r²SCAN run on trigonal Cd6Ag2Ga (space group P-3m1, No. 164) finished: cell volume per atom = 20.1 Å³ per atom
r²SCAN run on orthorhombic Ag6InBi (space group Pmm2, No. 25) finished: cell volume per atom = 19.5 Å³ per atom